Calculated properties

When NaAg2PtBr8 (No. 10) is calculated with r²SCAN+rVV10, the number of 4d electrons per silver atom in filled states is 9.8, the mean energy of the filled silver 4d states measured from the Fermi level is -2.77 eV, the number of 5d electrons per platinum atom in filled states is 8.3, the mean energy of the filled platinum 5d states measured from the Fermi level is -4.12 eV, the number of 4p electrons per bromine atom in filled states is 5.3 and the mean energy of the filled bromine 4p states measured from the Fermi level is -2.44 eV.